Simulation summary

Q: What does DFT (PBEsol) give for CaAl2Si2-type BaMg$_{2}$As$_{2}$?
A: The cell volume (5 atoms) is 132.0 Å³.

Task: estimate the optB88-vdW result for Cr3Si in Pm-3n.
Answer: cell volume (Z = 2) 91.32 Å³ and volume per atom 11.41 Å³

Task: estimate the PET-OMat-S (machine-learned potential) result for TaTi2PtSi4 in Pmmm.
Answer: cell volume 120.2 Å³ and number of formula units Z 1

Q: What does PBEsol+D3(BJ) give for Bi$_{4}$AsTeSe$_{3}$Br in Cm?
A: The cell volume is 570.8 Å³ and the number of atoms in the cell is 20.

Task: estimate the r2SCAN+rVV10 result for La3NBr6 in Pbca.
Answer: cell volume (80 atoms) 2271 Å³

Task: estimate the vdW-DF2 result for Nd$_{10}$OSe$_{14}$ in I4$_{1}$/acd.
Answer: cell volume 5620 Å³ and number of formula units Z 8

Task: estimate the DFT-LDA result for SnSiC$_{2}$ in Pmm2.
Answer: cell volume 58.61 Å³ and number of atoms in the cell 4

Task: estimate the r2SCAN meta-GGA result for VCu$_{8}$ in I4/mmm (remark: not the ground state).
Answer: cell volume (Z = 2) 214.5 Å³ and volume per atom 11.92 Å³

Q: What does DFT (PBEsol) give for Li$_{2}$AgAl in F$\bar{4}$3m?
A: The cell volume (Z = 4) is 241.4 Å³.

Q: What does PBE+U give for Mg$_{4}$InFeO$_{7}$ in P6$_{3}$/mmc?
A: The cell volume (Z = 2) is 320.1 Å³ and the volume per atom is 12.31 Å³.

Task: estimate the GFN1-xTB (tight binding) result for SnSi$_{2}$ in P3m1.
Answer: cell volume (Z = 2) 151.2 Å³

Q: What does PET-MAD-S 1.6 (machine-learned potential) give for CsInCl$_{2}$ in R$\bar{3}$m?
A: The cell volume (hexagonal axes, Z = 3) is 446.0 Å³.

Task: estimate the SevenNet-0 (machine-learned potential) result for KRbBr$_{2}$F$_{2}$ in I4mm.
Answer: cell volume 326.4 Å³, number of formula units Z 2 and volume per atom 27.20 Å³

Q: What does r2SCAN+rVV10 give for CsAlSn$_{4}$S$_{10}$ in P$\bar{1}$?
A: The cell volume (Z = 2) is 827.2 Å³.

Q: What does r2SCAN+rVV10 give for C28H18N4O2 in P-1?
A: The cell volume (52 atoms) is 530.9 Å³.

Task: estimate the PET-OMat-S (machine-learned potential) result for CoCuSn$_{2}$ in P$\bar{3}$m1.
Answer: cell volume 72.39 Å³ and number of formula units Z 1